Computed values

HSEsol run on Cd31SiSe24S8 (#8) finished: formation energy = -0.69 eV/atom
r2SCAN run on Zn2BaS3 (#60) finished: net magnetic moment = 0.00 μB/atom
r2SCAN run on Hf8Pd3Cu (P4/mmm) finished: field gradient Vzz (Cu) = -4.95 ×10²¹ V/m², field gradient's asymmetry (Cu) = 0.00, quadrupole coupling size (Cu) = 26.3 MHz, highest NQR line (Cu) = 13.2 MHz
r²SCAN+U run on UPaCo2O8 (#119) finished: energy above hull = 101 meV/atom, density = 7.53 g/cm³
r²SCAN+SOC run on β-MoSi2, electrons (remark: The undoped crystal's own electrons and holes change the coefficient by 10 μV/K or more up to 10¹⁹ per cm³ at 300 K, up to 10²⁰ at 600 K and up to 10²⁰ at 900 K, and the second set's often at heavier doping and lower temperature too. Those values, of which some even have their sign reversed, hang on the gap, and on giving electrons and holes the same relaxation time. HSE06 gives these bands a gap of 0.54 eV) finished: Seebeck coefficient at 300 K (doping 1e+18 per cm³) = -159 μV/K, Seebeck coefficient at 300 K (doping 1e+19 per cm³) = -270 μV/K, Seebeck coefficient at 300 K (doping 1e+20 per cm³) = -112 μV/K, Seebeck coefficient at 300 K (doping 1e+21 per cm³) = -25 μV/K
r²SCAN+SOC run on Ag2CaSiTe4 (#121), holes finished: Seebeck coefficient at 900 K (doping 1e+18 per cm³) = 684 μV/K, Seebeck coefficient at 900 K (doping 1e+19 per cm³) = 486 μV/K, Seebeck coefficient at 900 K (doping 1e+20 per cm³) = 294 μV/K, Seebeck coefficient at 900 K (doping 1e+21 per cm³) = 128 μV/K
r²SCAN+rVV10 run on ordered Ba0.5Sr0.5AuAs (#164) finished: electrons per atom (filled shells, As 4p) = 4.4, band centre from the Fermi level (filled shells, As 4p) = -3.19 eV
r2SCAN run on L21 InMnPd2, (111) facet, terminated by a half-occupied layer of Mn, with Pd beneath finished: tensile surface stress averaged over directions = 0.3 N/m
r2SCAN run on VSc2N3 (#164) finished: formation energy = -1.87 eV/atom
HSE06 run on Ga2In2NAs3 (#156) finished: calculated band gap = 0.00 eV
r2SCAN run on Zn4Ag2Cu3 (#12) finished: mean Bader charge (Cu) = -0.07 e, mean Bader charge (Ag) = -0.32 e, mean Bader charge (Zn) = 0.22 e
HSE06+SOC run on CuBaAs (#187), electrons finished: highest power factor over relaxation time (300 K) = 49 ×10¹⁰ W/(m K² s), highest power factor over relaxation time (600 K) = 91 ×10¹⁰ W/(m K² s), highest power factor over relaxation time (900 K) = 120 ×10¹⁰ W/(m K² s)
r2SCAN run on Ba2Bi2O5 (Pbam) finished: shear modulus = 35 GPa, Young's modulus = 89 GPa
r²SCAN+rVV10 with HSE06 band edges run on hexagonal CdSe(10-10)/cubic SrS(100) interface finished: valence offset (film less substrate) = 0.728 eV, conduction offset (film less substrate) = -1.23 eV
r²SCAN+rVV10 run on CoNi2P (I-4) finished: volume = 10.4 Å³/atom
r²SCAN+rVV10 shifted to the HSE06 gap run on Ac3SbN2 (#63) finished: refractive index at long wavelengths = 3.10, electronic permittivity = 9.63, refractive index at 589 nm = 4.40, birefringence at long wavelengths = 0.201, birefringence at 589 nm = 1.292, onset of direct absorption at 1 per μm = 1.68 eV